Simulation summary

monoclinic Ca3P4Si2 (space group P2_1/c), at 300 K by DFT (r2SCAN) -> wavenumber below which modes carry 50% of the heat in a polycrystal with 100 nm grains 85 1/cm, wavenumber below which modes carry 90% of the heat in a polycrystal with 100 nm grains 174 1/cm